We ran r²SCAN on BiSc2IrO8 (Cmmm, No. 65) (at 600 K) and found that its median mean free path of heat carriers is 26 nm, its median speed of heat-carrying phonons is 3.3 km/s and its median phonon lifetime (heat-carrying modes) is 7.9 ps.

When Bi12FeO20 (I222, No. 23) (at 300 K) is calculated with r2SCAN+U, the median mean free path of heat carriers is 8.4 nm, the median speed of heat-carrying phonons is 1.5 km/s and the median phonon lifetime (heat-carrying modes) is 4.6 ps.

When FeOsO4 (I41md, No. 109) (at 300 K) is calculated with r2SCAN+U, the median mean free path of heat carriers is 77 nm, the median speed of heat-carrying phonons is 3.2 km/s and the median phonon lifetime (heat-carrying modes) is 21 ps.

We ran r2SCAN+rVV10 on CaBi2O4 (C2/m) (at 300 K) and found that its median mean free path of heat carriers is 15 nm, its median speed of heat-carrying phonons is 2.2 km/s and its median phonon lifetime (heat-carrying modes) is 8.1 ps.

When SrVO3 (P-1, No. 2) (at 600 K) is calculated with r2SCAN+U, the median mean free path of heat carriers is 2.6 nm, the median speed of heat-carrying phonons is 2.6 km/s and the median phonon lifetime (heat-carrying modes) is 0.87 ps.

We ran r²SCAN on Cu2ZnSiTeSe3 (Cm, No. 8) (at 600 K) and found that its median mean free path of heat carriers is 64 nm, its median speed of heat-carrying phonons is 2.3 km/s and its median phonon lifetime (heat-carrying modes) is 23 ps.

When CuPtGaO4 (Imma, No. 74) (at 600 K) is calculated with r²SCAN, the median mean free path of heat carriers is 25 nm, the median speed of heat-carrying phonons is 2.6 km/s and the median phonon lifetime (heat-carrying modes) is 7.7 ps.

We ran r²SCAN on 211 MAX phase Ti2AlC (at 600 K) and found that its median mean free path of heat carriers is 21 nm, its median speed of heat-carrying phonons is 3.6 km/s and its median phonon lifetime (heat-carrying modes) is 5.6 ps.

We ran r2SCAN+rVV10 on CuSeO3 (P21/c, No. 14) (at 600 K) and found that its median mean free path of heat carriers is 15 nm, its median speed of heat-carrying phonons is 2.1 km/s and its median phonon lifetime (heat-carrying modes) is 5.0 ps.

When spinel Co3O4 (at 300 K) is calculated with r2SCAN+U, the median mean free path of heat carriers is 210 nm, the median speed of heat-carrying phonons is 4.0 km/s and the median phonon lifetime (heat-carrying modes) is 47 ps.

We ran r²SCAN on NbS (P-6m2, No. 187) (at 600 K) and found that its median mean free path of heat carriers is 31 nm, its median speed of heat-carrying phonons is 3.3 km/s and its median phonon lifetime (heat-carrying modes) is 9.2 ps.

When GdAlO3 perovskite (Pnma, No. 62) (at 300 K) is calculated with r²SCAN, the median mean free path of heat carriers is 83 nm, the median speed of heat-carrying phonons is 3.3 km/s and the median phonon lifetime (heat-carrying modes) is 22 ps.

When hexagonal Ta2N (P-31m, No. 162) (at 600 K) is calculated with r²SCAN, the median mean free path of heat carriers is 38 nm, the median speed of heat-carrying phonons is 1.7 km/s and the median phonon lifetime (heat-carrying modes) is 24 ps.

When Ca3FeRhO6 (R-3c, No. 167) (at 600 K) is calculated with r2SCAN+U, the median mean free path of heat carriers is 6.1 nm, the median speed of heat-carrying phonons is 3.6 km/s and the median phonon lifetime (heat-carrying modes) is 1.5 ps.

We ran r2SCAN+rVV10 on Rb3FeS3 (P21/c, No. 14) (at 300 K) and found that its median mean free path of heat carriers is 6.3 nm, its median speed of heat-carrying phonons is 1.4 km/s and its median phonon lifetime (heat-carrying modes) is 4.3 ps.

We ran r2SCAN+rVV10 on YAsTe (Pnma, No. 62) (at 300 K) and found that its median mean free path of heat carriers is 29 nm, its median speed of heat-carrying phonons is 2.3 km/s and its median phonon lifetime (heat-carrying modes) is 12 ps.

We ran r2SCAN+U+rVV10 on CsVCl3 (P63/mmc, No. 194) (at 300 K) and found that its median mean free path of heat carriers is 7.3 nm, its median speed of heat-carrying phonons is 2.0 km/s and its median phonon lifetime (heat-carrying modes) is 3.1 ps.

When RuO2 (P42/mnm) (at 300 K) is calculated with r²SCAN, the median mean free path of heat carriers is 110 nm, the median speed of heat-carrying phonons is 4.2 km/s and the median phonon lifetime (heat-carrying modes) is 20 ps.

When Ca2MgAsP (Cmc21, No. 36) (at 600 K) is calculated with r²SCAN, the median mean free path of heat carriers is 14 nm, the median speed of heat-carrying phonons is 2.8 km/s and the median phonon lifetime (heat-carrying modes) is 4.4 ps.

We ran r²SCAN on In6IrO12 (R-3, No. 148) (at 600 K) and found that its median mean free path of heat carriers is 21 nm, its median speed of heat-carrying phonons is 2.9 km/s and its median phonon lifetime (heat-carrying modes) is 4.9 ps.

When CaMnSn (P4/nmm, No. 129) (at 600 K) is calculated with r²SCAN, the median mean free path of heat carriers is 18 nm, the median speed of heat-carrying phonons is 2.3 km/s and the median phonon lifetime (heat-carrying modes) is 7.4 ps.

We ran r²SCAN on Ag2BeSnS4 (I-42m, No. 121) (at 300 K) and found that its median mean free path of heat carriers is 6.8 nm, its median speed of heat-carrying phonons is 1.9 km/s and its median phonon lifetime (heat-carrying modes) is 2.9 ps.

When LaV3O9 (P21/m, No. 11) (at 300 K) is calculated with r²SCAN, the median mean free path of heat carriers is 7.3 nm, the median speed of heat-carrying phonons is 2.5 km/s and the median phonon lifetime (heat-carrying modes) is 3.1 ps.

We ran r2SCAN+U on LiFeGe2O6 (C2/c, No. 15) (at 600 K) and found that its median mean free path of heat carriers is 13 nm, its median speed of heat-carrying phonons is 3.3 km/s and its median phonon lifetime (heat-carrying modes) is 3.5 ps.